First-principles data

We ran r²SCAN+U on ZnFeO(PO<sub>4</sub>) [Cc] and found that its energy of formation is -2.07 eV/atom.